{"formula": "beta-iron tetraphosphide", "xc": "AMSET without the carriers' screening of phonons (r2SCAN's bands fitted to HSE06's, with spin-orbit coupling)", "share of polar phonons in the pure crystal's scattering of holes at 600 K [%]": 84, "ratio of the best axis's peak power factor with holes at 600 K by AMSET to the worst axis's at that doping": 7.1, "peak power factor with holes at 600 K by AMSET along the best axis [μW/(cm K²)]": 123.1, "conductivity with 10¹⁹ holes per cm³ at 600 K by AMSET [S/cm]": 71, "mobility with 10¹⁹ holes per cm³ at 600 K by AMSET [cm²/(V s)]": 44}